Computed values

Task: estimate the DFT (r2SCAN) result for a ScNi5 contact on Si(001).
Answer: interface energy -1.11 J/m²

Task: estimate the DFT (r2SCAN) result for γ-TaNO (+1.2% (100) biaxial strain).
Answer: lowest optical phonon at the zone centre (negative if imaginary) 67.44 cm⁻¹, mean electronic relative permittivity 6.744 and long-wavelength refractive index (mean over directions) 2.597

Task: estimate the r2SCAN+rVV10 result for C20H12FeN8Pt in P-1.
Answer: elastic constant (C24) -1.4 GPa, elastic constant (C25) 5.1 GPa, elastic constant (C26) -1.2 GPa, elastic constant (C34) -5.1 GPa, elastic constant (C35) 4.7 GPa and elastic constant (C36) -4.2 GPa

Task: estimate the DFT (r2SCAN) result for a neutral Ga monovacancy in CdGaAsS in R3m (Ga-rich conditions).
Answer: unrelaxed formation energy 4.35 eV and change of net moment 1 μB

Q: What does hybrid DFT (HSE06) give for V2MoO8 in Cmm2 (uniaxial strain ε = +2% along [100])?
A: The theoretical smallest direct gap is 2.603 eV.

Task: estimate the EV93 result for a neutral Ag monovacancy in Mg4La2PtAg in Amm2 (32-site supercell).
Answer: density of states within about 0.4 eV of the Fermi level 0.641 states/eV per atom

Task: estimate the DFT (r2SCAN) result for Pr3GeO5(PO4) in P2_1/c.
Answer: electrons per atom (filled shells, Pr 5d) 1.1, band centre from the valence band top (filled shells, Pr 5d) -2.29 eV, electrons per atom (filled shells, Ge 4s) 0.6, band centre from the valence band top (filled shells, Ge 4s) -6.09 eV, electrons per atom (filled shells, Ge 4p) 1.0 and band centre from the valence band top (filled shells, Ge 4p) -3.29 eV

Task: estimate the DFT (r2SCAN) result for Ta3Nb4In in P4/mmm.
Answer: wavelength (dip in reflectance) 460 nm and reflectance (dip in reflectance) 46 %

Task: estimate the r2SCAN+rVV10 result for the (110) surface of RuNi3Al4 in P4/mmm (10.4 Å film).
Answer: work function 4.90 eV

Task: estimate the DD-RSH-CAM result for vanadium replacing Ca in cubic calcium fluoride.
Answer: zero phonon line (hole capture at charge 0) 7.90 eV, relaxation energy (hole capture at charge 0) 2.37 eV, mean phonon energy (hole capture at charge 0) 47 meV, lower bound on the Huang Rhys factor (hole capture at charge 0) 50.8, classical barrier to nonradiative capture (hole capture at charge 0) 3.23 eV and emission peak if radiative (hole capture at charge 0) 5.54 eV

Task: estimate the Boltzmann equation in r2SCAN result for MgZn3O4 in Cm.
Answer: share of the lattice thermal conductivity that is tunnelling between modes at 300 K by the Boltzmann equation in r2SCAN 0.63 %, ratio of the best direction's lattice thermal conductivity to the worst's at 300 K by the Boltzmann equation in r2SCAN 1.22, lattice thermal conductivity in r2SCAN at 300 K in the worst direction 26.3 W/(m K), mean width of the phonons, as a share of their frequency, at 300 K by the Boltzmann equation in r2SCAN 0.93 % and mean lattice thermal conductivity at 300 K by the Boltzmann equation in r2SCAN 28.29 W/(m K)

Q: What does r2SCAN+rVV10 with HSE06 band edges give for La2Zr2O7(110) covered by cubic CuI(110)?
A: The valence offset (film less substrate) is 2.16 eV and the conduction offset (film less substrate) is -0.832 eV.

Task: estimate the r2SCAN+U result for TlCdMoF7 in Cmcm.
Answer: magnetisation 0.15 T

Q: What does r2SCAN+rVV10 give for non-crystalline Sn0.8Hf0.15In0.05O1.975 (remark: a learned potential made the glass)?
A: The density is 7.027 g/cm³, the Young's modulus is 136.183 GPa, the mean coordination of the cations is 5.990, the mean bond length is 2.084 Å and the formation energy is -2.042 eV/atom.

Q: What does DFT (r2SCAN) give for ZrMoSi in Pnma?
A: The density is 7.07 g/cm³, the energy above competing phases is -61 meV/atom, the cohesive energy is 6.09 eV/atom and the states at Fermi level is 0.42 per eV per atom.

Q: What does DFT (r2SCAN) give for MgTi5Ga3 in P6_3/mcm?
A: The plasma frequency is 2.71 eV, the rms Fermi velocity is 2.43 ×10⁵ m/s, the resistivity times mean free path is 17.4 ×10⁻¹⁶ Ω m², the lowest plasma frequency is 1.62 eV, the highest plasma frequency is 4.10 eV and the resistivity times mean free path along best axis is 7.92 ×10⁻¹⁶ Ω m².